Computed values

Crystal  Symmetry  Method  Result
Li16Zn8Al16Se37S2  P1  r2SCAN+rVV10  shear modulus μ 20 GPa; Young's modulus of elasticity 53 GPa
Ti₂NiPtGa₂  P-6m2, no. 187  r²SCAN  shear modulus μ 64.6 GPa; Young's modulus of elasticity 171 GPa; lateral contraction ratio ν 0.32; ρ 9.30 g/cm³; K 157 GPa; universal elastic anisotropy (AU) 0.43